According to r2SCAN+rVV10, Th2SBr2 in R-3m has a magnetic moment per formula unit of 0.00 μB.